Simulation summary

Task: estimate the r2SCAN result for Sc<sub>3</sub>TaPd<sub>12</sub> (No. 123).
Answer: V/N 15.6 A^3/atom